tetragonal Ga$_2$Al$_4$P$_3$Bi$_3$ in P-4m2 by LDA => volume of the conventional unit cell (12 atoms) 297.5 Å³, volume per atom 24.79 Å³
rhombohedral Ga$_3$BP$_4$ in R3m by GFN1-xTB (tight binding) => volume of the conventional unit cell (hexagonal axes, Z = 3) 478.9 Å³, volume per atom 19.96 Å³
TlHfS2F in P21/m by SevenNet-0 (machine-learned potential) => volume of the conventional unit cell (Z = 2) 247.5 Å³
LaBiAl2O6 in P42/mcm by vdW-DF-cx => volume of the conventional unit cell (Z = 2) 217.8 Å³, volume per atom 10.89 Å³